First-principles data

Sr2SeO4F2 (space group C2/c) by r2SCAN meta-GGA → c_V(298 K) 0.503 J/g·K
ZnN4H8Cl2 (space group C2/m) by r2SCAN+rVV10 → c_V(298 K) 0.847 J/g·K
Ba2Ni7F18 (space group P-1) by r2SCAN+U → c_V(298 K) 0.559 J/g·K
ordered MgTe0.5Se0.5 (space group I-42d) by r2SCAN+rVV10 → c_V(298 K) 0.363 J/g·K
Ag2Y2Te3Se (space group Cm) by r2SCAN+rVV10 → c_V(298 K) 0.227 J/g·K
YTeO4F (space group C2/m) by r2SCAN meta-GGA → c_V(298 K) 0.456 J/g·K
InMg2BiO6 (space group R3) by r2SCAN meta-GGA → c_V(298 K) 0.410 J/g·K
Mg2BaO3 (space group Immm) by r2SCAN meta-GGA → c_V(298 K) 0.512 J/g·K
BiTeO4 (space group C2) by r2SCAN meta-GGA → c_V(298 K) 0.295 J/g·K
Ag2SO3 (silver sulfite) (space group P21/c) by r2SCAN meta-GGA → c_V(298 K) 0.392 J/g·K
Ga2Se3 (space group I41md) by r2SCAN+rVV10 → c_V(298 K) 0.312 J/g·K
SrLaAl3O7 (space group Cmm2) by r2SCAN meta-GGA → c_V(298 K) 0.509 J/g·K
CoLaTeO6 (space group P312) by r2SCAN+U → c_V(298 K) 0.387 J/g·K
C12H10MnN4O10 (space group C2/c) by r2SCAN+rVV10 → c_V(298 K) 0.926 J/g·K
serrabrancaite (MnPO4·H2O) by r2SCAN+U → c_V(298 K) 0.757 J/g·K
MnO2 (space group Fd-3m) by r2SCAN+U → c_V(298 K) 0.585 J/g·K